DFT results

HSE12s run on AuGaO2 (P63/mmc) finished: unit cell volume (8 atoms) = 95.03 Å³, volume per atom = 11.88 Å³
DFT (PBEsol) run on ordered Pt2Ge0.75Si0.25 (P-6m2) finished: unit cell volume (12 atoms) = 182.8 Å³
DFT (PBEsol) run on Mg6SeSTe4 (C2/m) finished: unit cell volume = 560.5 Å³, number of atoms in the cell = 24
DFT (r2SCAN) run on ordered SnS0.2Se0.6Te0.2 (R3m) finished: unit cell volume (hexagonal axes) = 847.4 Å³, number of atoms in the cell = 30
SevenNet-l3i5 (machine-learned potential) run on AlN (F-43m) finished: unit cell volume (8 atoms) = 85.26 Å³
r²SCAN+rVV10 run on Ba4Sb2Te (Pbam) finished: unit cell volume = 636.7 Å³, number of formula units Z = 2
DFT (r2SCAN) run on Ni7Fe10O24 (P3m1) finished: unit cell volume = 423.9 Å³, number of atoms in the cell = 41
DFT (r2SCAN) run on IrRu3O8 (Immm) finished: unit cell volume (24 atoms) = 250.6 Å³
DFT (r2SCAN) run on Am2Nb2O7 (Cmc21) finished: unit cell volume = 601.9 Å³, number of atoms in the cell = 44, volume per atom = 13.68 Å³
DFT (r2SCAN) run on La4Ti5Te3O24 (P1) finished: unit cell volume (Z = 1) = 481.0 Å³, volume per atom = 13.36 Å³
r²SCAN+rVV10 run on NiCrO3 (R3c) finished: unit cell volume (hexagonal axes, 30 atoms) = 277.2 Å³
DFT (r2SCAN) run on YAgS2 (I41md) finished: unit cell volume = 351.8 Å³, number of atoms in the cell = 16
optB86b-vdW run on KPd2Se3 (R-3m) finished: unit cell volume (hexagonal axes) = 895.3 Å³, number of formula units Z = 6
r²SCAN+rVV10 run on Y5Ge3C (P63/mcm) finished: unit cell volume = 401.9 Å³, number of formula units Z = 2
DFT (r2SCAN) run on HgBeS2 (Pmn21) finished: unit cell volume = 154.1 Å³, number of formula units Z = 2
hybrid DFT (HSE06) run on Gd2GaAlO6 (P21/c) finished: unit cell volume = 215.8 Å³, number of formula units Z = 2, volume per atom = 10.79 Å³
r²SCAN+rVV10 run on Nb2MoO7 (I4mm) finished: unit cell volume (20 atoms) = 260.0 Å³
hybrid DFT (HSE06) run on Ir4In3Sn3 (P2/m) finished: unit cell volume = 192.8 Å³, number of atoms in the cell = 10, volume per atom = 19.28 Å³
DFT (r2SCAN) run on Ti2SiCrC4 (P3m1) finished: unit cell volume = 94.96 Å³, number of atoms in the cell = 8, volume per atom = 11.87 Å³
DFT (r2SCAN) run on Fe2CoB2 (Cmmm) finished: unit cell volume = 88.90 Å³, number of formula units Z = 2
BLYP run on NaIn2Br3 (Immm) finished: unit cell volume = 446.5 Å³, number of formula units Z = 2
DFT (PBEsol) run on ordered Hf0.5Zr0.5AuAl (Amm2) (remark: doubtful: it relaxed to a cell whose proportions differ from the given one's by over 8%) finished: unit cell volume = 217.5 Å³, number of atoms in the cell = 12
DFT (PBEsol) run on CoSbS (P21/c) finished: unit cell volume = 197.8 Å³, number of formula units Z = 4
r²SCAN+U run on CrGeO4 (I41md) finished: unit cell volume (Z = 4) = 225.4 Å³